Simulation summary

Formula	Symmetry	System	Functional	Surface formation energy [J m-2]
L10 CoPt	P4/mmm	(100) surface	r²SCAN	2.20